Crystal  Space group  System  Theory  Remark  Result
NiCu3Al6  P3m1  -  GGA-PBEsol  -  lowest zone-center optical phonon frequency (negative if imaginary) 89.62 1/cm
Mo4C3  R3m  -  GGA-PBEsol  -  lowest zone-center optical phonon frequency (negative if imaginary) 89.80 1/cm; phonon-limited basal-plane resistivity at 300 K 33.48 micro-ohm cm; c-axis ρ_e-ph at 300 K 132.8 micro-ohm cm; electron-phonon coupling constant λ 0.651; electronic MFP λ_e (T = 300 K) 2.784 nm
Mo4ZnC2P  P-6m2  -  MACE-MPA-0 (machine-learned potential)  -  lowest zone-center optical phonon frequency (negative if imaginary) 79.85 1/cm
Pb3MgS3Se  R3m  -  PET-MAD-S 1.6 (machine-learned potential)  -  lowest zone-center optical phonon frequency (negative if imaginary) 37.36 1/cm
ZrVI6  P-31m  -  rVV10  not the ground state  lowest zone-center optical phonon frequency (negative if imaginary) 42.45 1/cm
CdHgZn2S4  Cm  at 6 GPa  HSE  -  lowest zone-center optical phonon frequency (negative if imaginary) 21.99 1/cm
Pd3In  Pm-3m  +2% [001] uniaxial strain  HSE  -  lowest zone-center optical phonon frequency (negative if imaginary) 112.4 1/cm
K2HOCl  P21/m  +2% uniaxial strain along [001]  r2SCAN+D4  -  lowest zone-center optical phonon frequency (negative if imaginary) 57.32 1/cm; mean clamped-ion dielectric constant 2.281; static refractive index n(0) averaged over directions 1.510
CsKNaP  P-3m1  -  MACE-MPA-0 (machine-learned potential)  -  lowest zone-center optical phonon frequency (negative if imaginary) 32.46 1/cm
Pt3In4  Cmmm  -  PET-OMAD-S (machine-learned potential)  -  lowest zone-center optical phonon frequency (negative if imaginary) 46.61 1/cm
SnMoS3Te  P3m1  -  r2SCAN+D3(BJ)  -  lowest zone-center optical phonon frequency (negative if imaginary) 21.35 1/cm
A15 V3As  -  -  r²SCAN  -  lowest zone-center optical phonon frequency (negative if imaginary) 156.3 1/cm
CIN  R3m  -  LDA  -  lowest zone-center optical phonon frequency (negative if imaginary) 165.1 1/cm
CaLuTeSe  R3m  -  GGA-PBEsol  -  lowest zone-center optical phonon frequency (negative if imaginary) 117.4 1/cm; phonon-limited basal-plane resistivity at 300 K 27.74 micro-ohm cm; c-axis ρ_e-ph at 300 K 45.97 micro-ohm cm; electron-phonon coupling constant λ 0.382; electronic MFP λ_e (T = 300 K) 6.449 nm
Al4RhNi  I422  -  PET-OMat-S (machine-learned potential)  -  lowest zone-center optical phonon frequency (negative if imaginary) 113.0 1/cm
HfTiZnIn  P4mm  -  HSE03  -  lowest zone-center optical phonon frequency (negative if imaginary) 95.67 1/cm
K2AgSbO4  I-4  -  r2SCAN+D3(BJ)  -  lowest zone-center optical phonon frequency (negative if imaginary) -33.78 1/cm
YSi2  P6/mmm  +3.6% [1-100] uniaxial strain  GGA-PBEsol  -  lowest zone-center optical phonon frequency (negative if imaginary) 138.8 1/cm
Nb7Cu  P4/mmm  -  r²SCAN  -  lowest zone-center optical phonon frequency (negative if imaginary) 88.44 1/cm
BaMg2AgSi  I4mm  -  PET-OMAD-S (machine-learned potential)  -  lowest zone-center optical phonon frequency (negative if imaginary) 88.85 1/cm
γ-CuTi-type TiAg  -  -  AM05  -  lowest zone-center optical phonon frequency (negative if imaginary) 96.65 1/cm
PbCd3S4  Cm  +1% biaxial strain in the (100) plane  MACE-MPA-0 (machine-learned potential)  -  lowest zone-center optical phonon frequency (negative if imaginary) 25.30 1/cm
LiScSn2O6  R3  -1.2% uniaxial strain along [0001]  r²SCAN  -  lowest zone-center optical phonon frequency (negative if imaginary) 178.3 1/cm
BaPdGe3  I4mm  -2% [110] uniaxial strain  r²SCAN  -  lowest zone-center optical phonon frequency (negative if imaginary) 98.02 1/cm